[r2SCAN meta-GGA] TaY2C2 in #15: stiffness coefficient c44 = 72.8 GPa, stiffness coefficient c55 = 116 GPa, stiffness coefficient c66 = 78.1 GPa, stiffness coefficient c15 = -21.3 GPa, stiffness coefficient c25 = 12.8 GPa, stiffness coefficient c35 = -18.8 GPa
[r2SCAN+rVV10 with HSE06 band edges] Ia-3 Dy2O3(110) on P-4m2 Si3Ge(112) [diamond structure (110)] (remark: 4f levels left out): VBO (film − the substrate) = -3.97 eV, CBO (film − the substrate) = 0.69 eV
[DFT (PBEsol)] NbIr3 in Pm-3m, Sn substituting for Ir, 1 in 24: N(E) within ~0.4 eV of EF = 0.419 states/eV per atom
[r2SCAN+rVV10] LiAlPo2 in I-42d: Al–Po nearest-neighbor distance = 2.72 Å, Li–Po nearest-neighbor distance = 2.82 Å
[r2SCAN+rVV10 with HSE06 band edges] film of cubic ZnS(110) on orthorhombic K2PtS2(011): VBO (film − the substrate) = -1.33 eV, CBO (film − the substrate) = -0.33 eV
[r2SCAN meta-GGA] Sn4Ag4La3 in #71: bandgap calculated with spin–orbit coupling (SOC) = 0.00 eV
[r2SCAN+rVV10] Ba6AsSe3S2 in #12: electron mass 7° off the c-axis = 17 m_0, mn* at 7° to the bc-plane normal = 32 m_0, electron effective mass along [010] = 33 m_0
[r2SCAN+rVV10] amorphous La75Mg25 oxynitride with 13% N (remark: a learned potential made the glass): average BEC of La = 3.97 e, average BEC of Mg = 1.90 e, average BEC of N = -3.14 e, average BEC of O = -2.60 e
[r2SCAN+U+rVV10] rubidium copper trichloride in #15: E_above_hull = 0.0 meV atom⁻¹, ρ = 3.44 g/cc
[r2SCAN meta-GGA] In3Al2P4Sb in R3m: cell parameter a = 4.131 Å, unit cell dimension c = 51.18 Å, ρ = 4.242 g/cc, average nearest-neighbor distance ⟨dNN⟩ = 2.498 Å, minimum first-shell distance around Sb = 2.645 Å, longest Sb–neighbour distance in the first coordination sphere = 2.704 Å
[r2SCAN meta-GGA] Al4AgPd3Y2 in #115: Fermi-level density of states = 0.64 per eV per atom
[HSE06 hybrid DFT] β-gallium sesquioxide in #12, S–Li defect pair (S_O–Li_i): metastable trap level Et − Ev (4+/3+) = 0.30 eV, metastable trap depth Ec − Et (4+/3+) = 3.88 eV, metastable trap level Et − Ev (3+/2+) = 1.85 eV, metastable trap depth Ec − Et (3+/2+) = 2.34 eV, metastable trap level Et − Ev (2+/+) = 0.77 eV, metastable trap depth Ec − Et (2+/+) = 3.42 eV